ScHf2Fe9 (R-3m), -4.5% uniaxial strain along [0001] by DFT (PBEsol) → spin polarization around the Fermi energy -9.48 %, largest on-site spin moment 1.775 μB, σ (uniaxial, tension positive) -10.71 GPa
Rb2LiVBr6 (P-3m1), neutral Br vacancy, 30-atom cell by r2SCAN meta-GGA → spin polarization around the Fermi energy 100 %, cell spin magnetic moment 7 μB, largest on-site spin moment 2.211 μB
MnGa2Sn6 (P-62m) by HSE06 hybrid DFT (remark: not the ground state; doubtful) → spin polarization around the Fermi energy -17.52 %
Sc3Ir2CoSn3 (P-62m), neutral Sn-on-Ir antisite (SnIr), 27-atom cell by HSE12s → spin polarization around the Fermi energy -9.56 %, cell spin magnetic moment 2.529 μB, largest on-site spin moment 1.646 μB
HfFe2Al (P4/mmm), P4/mmm order with 33% unlike pairs by DFT (PBEsol) (remark: doubtful) → spin polarization around the Fermi energy -27.56 %
SrVF6 (Fm-3m) by r2SCAN meta-GGA → spin polarization around the Fermi energy 100 %, largest on-site spin moment 0.872 μB
UNi4In (F-43m) by DFT (PBEsol) (remark: doubtful) → spin polarization around the Fermi energy 1.80 %, largest on-site spin moment 0.034 μB
MnSe (R-3m), neutral Mn monovacancy (VMn) (7-fold site), 24-atom cell by r2SCAN meta-GGA (remark: not the ground state) → spin polarization around the Fermi energy 34.99 %, cell spin magnetic moment 50.99 μB, largest on-site spin moment 4.289 μB
Mg2MnAu9 (P4/mmm), neutral Mg-on-Au antisite (MgAu) (site 1 of 4), 24-atom cell by r²SCAN+rVV10 → spin polarization around the Fermi energy -18.76 %, cell spin magnetic moment 9.066 μB, largest on-site spin moment 4.407 μB
RuPd2Pt6 (Immm) by AM05 → spin polarization around the Fermi energy 0.87 %